When tetragonal Zr-Co-Zn compound Zr$_{6}$CoZn (I4/mmm, tetragonal) is calculated with r2SCAN meta-GGA, the perceptual lightness L* is 80, the CIE 1976 a* coordinate is 2, the CIE b* is 3 and the chroma in the CIE L*a*b* colour space is 4.
When AgTi2(PO4)3 (R-3c) is calculated with r2SCAN shifted to the HSE06 gap, the n(E ⊥ c) at 589 nm is 1.89 and the index of refraction along c at a wavelength of 589 nm is 1.95.
When triclinic barium indium tin nitride (Ba$_{2}$In$_{2}$SnN$_{4}$) (P$\bar{1}$, triclinic) is calculated with r2SCAN meta-GGA, the density is 5.30 g cm⁻³, the decomposition energy (negative if stable) is 79 meV per atom, the E$_{coh}$ is 3.89 eV atom⁻¹ and the Fermi-level density of states is 0.36 per eV per atom.
When rhombohedral yttrium aluminum germanide (YAl$_{3}$Ge$_{3}$) (R$\bar{3}$, rhombohedral) is calculated with r2SCAN meta-GGA, the mean atoms-in-molecules (AIM) charge on Y is 1.74 e, the mean atoms-in-molecules (AIM) charge on Al is 1.76 e and the mean atoms-in-molecules (AIM) charge on Ge is -2.34 e.
When P63/mmc AlTi4N3(0001) on P-1 HfZrO4(001) [baddeleyite (001)] is calculated with r2SCAN+rVV10 (remark: this method failed a lab check: work of separation), the work of separation per unit area is 2.90 J m-2.
We ran r2SCAN meta-GGA on PdCuO2 (R-3m) and found that its average volume per atom is 11 Å³ per atom.
We ran M06-SX on orthorhombic ordered In$_{0.75}$Al$_{0.25}$As (Pmm2, orthorhombic) and found that its calculated bandgap energy is 1.0 eV.
When DyMoC2 (Pnma) is calculated with r2SCAN meta-GGA, the elastic constant C$_{11}$ is 364 GPa, the elastic constant C$_{12}$ is 142 GPa, the elastic constant C$_{13}$ is 140 GPa, the elastic constant C$_{22}$ is 301 GPa, the elastic constant C$_{23}$ is 152 GPa and the elastic constant C$_{33}$ is 359 GPa.
When triclinic ZnIn$_{2}$Se$_{3}$S (P1, triclinic) is calculated with r2SCAN+rVV10 and r2SCAN (remark: signs depend on the cell's orientation), the piezoelectric charge coefficient d31 is 2.3 pC/N, the piezoelectric charge coefficient d32 is -1.7 pC/N, the piezoelectric charge coefficient d33 is -0.5 pC/N, the piezoelectric charge coefficient d34 is 0.7 pC/N, the piezoelectric charge coefficient d35 is 0.3 pC/N and the piezoelectric charge coefficient d36 is 8.2 pC/N.
We ran r2SCAN meta-GGA on tetragonal calcium zinc gallium silicide (Ca$_{2}$Zn$_{4}$Ga$_{3}$Si) (P$\bar{4}$m2, tetragonal) and found that its mean interband ε″ (800–2500 nm) is 21.
When Ge on Pd's site in PdGeO4 (C2/m) is calculated with r2SCAN+rVV10 with HSE06 band edges, the unpaired electron count at charge +1 is 1 and the unpaired electron count at charge 0 is 0.00.
When orthorhombic Y-Sc-In compound YScIn$_{2}$ (Pmmm, orthorhombic) is calculated with r2SCAN meta-GGA, the shear modulus G is 32.6 GPa, the Young's modulus (Y) is 84.0 GPa, the Poisson ratio (ν) is 0.29, the density is 6.20 g cm⁻³, the incompressibility K is 65.8 GPa and the Ranganathan–Ostoja-Starzewski anisotropy index is 1.8.
We ran r2SCAN meta-GGA on tetragonal magnesium cadmium tin telluride (MgCd$_{2}$Sn$_{2}$Te$_{5}$) (I$\bar{4}$m2, tetragonal) and found that its lowest Γ-point phonon frequency excluding acoustic modes (imaginary reported as negative) is -35.75 cm^-1.
We ran r2SCAN+rVV10 on monoclinic C$_{18}$H$_{14}$N$_{2}$ (Pc, monoclinic) and found that its energy separation ΔE to the next valence band is 0.02 eV.
When hexagonal thorium telluride (Th$_{7}$Te$_{12}$) (P$\bar{6}$, hexagonal) is calculated with r2SCAN+rVV10, the NN Th–Te separation is 3.13 Å.
When zirconium at the lanthanum position (ZrLa) in monoclinic lanthanum orthotantalate is calculated with r2SCAN with HSE06 band edges (remark: further charges may be stable), the double donor level (2+/+) above E$_{v}$ is 0.99 eV, the double donor level (2+/+) below E$_{c}$ is 4.03 eV and the donor level (+/0) above E$_{v}$ is 4.55 eV.
When trigonal As$_{2}$Se$_{3}$ (arsenic(III) selenide) (P$\bar{3}$m1, trigonal) is calculated with GW (G0W0 from r2SCAN), the calculated E$_{g}$^dir is 0.81 eV, the Z$_{VBM}$ is 0.76, the spectral weight of the quasiparticle peak at the CBM is 0.77, the calculated E$_{g}$^SOC is 0.74 eV and the calculated minimum vertical band gap in the presence of SOC is 0.74 eV. As measured, As2Se3 (amorphous) has an optical gap of 1.73 eV (optical absorption and reflectivity). As measured, As2Se3 (phase not stated) has a smallest direct gap of 2.0 eV (single crystal, 300 K, optical absorption).
When KAuSe2 (P4/mbm) (-1% biaxial strain in the (100) plane) is calculated with BEEF-vdW, the lowest Γ-point phonon frequency excluding acoustic modes (imaginary reported as negative) is 19.50 cm^-1.
We ran r2SCAN meta-GGA on 55.5MgO-15.6Al$_{2}$O$_{3}$-17.3SiO$_{2}$-11.6TiO$_{2}$ glass (mol%) (remark: a learned potential made the glass) and found that its formation energy E$_{f}$ is -2.994 eV atom⁻¹.
We ran r2SCAN meta-GGA on Fe3Si on 6H-SiC(000-1) and found that its interface energy per unit area is 2.33 J m-2.
We ran r2SCAN+U on triclinic Fe$_{7}$(BF$_{4}$)F$_{20}$ (P1, triclinic) and found that its shear modulus G is 30 GPa and its Young's modulus (Y) is 64 GPa.
We ran r2SCAN meta-GGA on triclinic lutetium niobium oxide (Lu$_{3}$NbO$_{7}$) (P$\bar{1}$, triclinic) and found that its static dielectric constant is 50.
When triclinic C$_{17}$H$_{15}$BrO$_{2}$S (P$\bar{1}$, triclinic) is calculated with r2SCAN+rVV10, the energy separation ΔE to the next valence band is 0.00 eV.
When triclinic AuAsS$_{4}$ (P$\bar{1}$, triclinic) is calculated with r2SCAN+rVV10, the mean energy of the filled sulfur 3p states measured from the valence band edge is -2.74 eV.